Calculated properties

| compound | space group | system | method | remark | defect formation energy with E_F halfway between the VBM and CBM [eV] |
|---|---|---|---|---|---|
| Al$_2$InP$_3$ | #9 | Er on the In site, optimal growth conditions for forming the defect | r2SCAN with HSE06 band edges | - | 1.86 |
| tetragonal Mg2SnSiP4 | I-4 | V_Si, at the chemical potential limit most favorable to the defect | r2SCAN with HSE06 band edges | - | 1.91 |
| monoclinic BiInS3 | P2_1/m | N_S, 2e site, x = 0.75, y = 0.25, z = 0.48, in the growth limit that most favours the defect | r2SCAN+rVV10 with HSE06 band edges | - | 2.85 |
| monoclinic Rb2AgAs3Se6 | P2_1/c | H_i, at the chemical potential limit most favorable to the defect | r2SCAN+rVV10 with HSE06 band edges | - | 1.36 |
| VO(PO4) | P4/n | interstitial O, in the growth that favours it most | r2SCAN+rVV10 with HSE06 band edges | further charges may be stable | 2.78 |
| cubic MgSc2S4 | Fd-3m | Sc_i, at the chemical potential limit most favorable to the defect | r2SCAN with HSE06 band edges | further charges may be stable | -0.26 |
| trigonal SrCa2Se3 | P-3m1 | Ca_Sr, at the chemical potential limit most favorable to the defect | r2SCAN+rVV10 with HSE06 band edges | - | 0.01 |
| Ca2Ge | Fm-3m | Y on Ca's site, in the growth that favours it most | r2SCAN with HSE06 band edges | - | -0.26 |